Simulation summary

DFT (r2SCAN) predicts that CaCu<sub>3</sub>Pt<sub>2</sub>Ru<sub>2</sub>O<sub>12</sub> (space group Pmmn) has a volume of 10.4 Å³ per atom.
r2SCAN with HSE06 band edges gives a Ba-site vacancy (VBa) in Ba<sub>2</sub>Zr<sub>7</sub>O<sub>16</sub> (space group R-3) a zero phonon line (electron capture at charge +1) of 4.05 eV, a relaxation energy (electron capture at charge +1) of 1.40 eV, a mean phonon energy (electron capture at charge +1) of 80 meV, a lower bound on the Huang Rhys factor (electron capture at charge +1) of 17.5, a classical barrier to nonradiative capture (electron capture at charge +1) of 1.25 eV and an emission peak if radiative (electron capture at charge +1) of 2.64 eV.
RS-DDH predicts that Ba<sub>2</sub>SrZnS<sub>4</sub> (space group Cmmm) has a calculated smallest direct gap of 2.535 eV.
DFT (r2SCAN) predicts that K3Ag3ZnF8 (space group R-3m) has a mean electron effective mass of 0.60 electron masses.
r2SCAN and r2SCAN+rVV10 gives WTe<sub>2</sub> (space group R3m) a static dielectric constant of 15.0.
DFT (r2SCAN) gives the (010) surface plane of CrNiB<sub>3</sub> (space group Cmcm) (Ni-terminated, with B beneath) a moment within spheres of topmost atoms (Cr) of 1.68 μB.
PET-MAD-S 1.6+D3(BJ) (machine-learned potential) predicts that InAl<sub>4</sub>N<sub>5</sub> (space group R-3m) (remark: without LO-TO splitting) has a highest zone-center phonon frequency of 796 cm⁻¹.
DFT (r2SCAN) predicts that CaRuIrP<sub>2</sub> (space group I-4m2) has a nearest neighbours (Ir–P) of 2.35 Å, a nearest neighbours (Ru–P) of 2.35 Å and a nearest neighbours (Ca–P) of 3.10 Å.
r2SCAN+rVV10 with HSE06 band edges gives S-site F (FS) in W<sub>2</sub>MoSe<sub>2</sub>S<sub>4</sub> (space group P-6m2) (Wyckoff site 2h, x = 1/3, y = 2/3, z = 0.41, optimal growth conditions for forming this defect) a formation energy with Fermi level at valence band top (charge 0) of 1.83 eV and a formation energy with Fermi level at valence band top (charge -1) of 3.25 eV.
DFT (r2SCAN) gives MnPd<sub>5</sub>Bi (space group P4/mmm) a net magnetic moment of 0.66 μB per atom.
DFT (r2SCAN) gives Ba2Sc2(B2O5)(BO3)2 (space group C2/c) a mean Bader basin volume (Ba) of 23.9 Å³, a mean Bader basin volume (Sc) of 8.3 Å³, a mean Bader basin volume (B) of 1.5 Å³ and a mean Bader basin volume (O) of 14.9 Å³.
r2SCAN+U gives Tl<sub>3</sub>Cu<sub>2</sub>MgF<sub>9</sub> (space group Pmm2) an energy above hull of 33 meV/atom, a density of 7.52 g/cm³ and a formation energy with spin-orbit coupling of -2.246 eV/atom.